DFT results

MS-PBEl predicts that a neutral Y vacancy in Y2HfP3 in I4/mmm (30-atom cell, from the pure elements) (remark: doubtful: it includes the strain energy of another functional's geometry) has a formation energy of 4.73 eV.